DFT results

compound  space group  method  magnetic moment per formula unit [μB]
Na2Si2O3Se2  C2  r2SCAN  0.00
LiLaAl4Ge2  R-3m  PBEsol  0.00